When MnScCrTe4 (Imma) is calculated with r2SCAN+rVV10, the total spin moment is 8.00 μB per formula unit.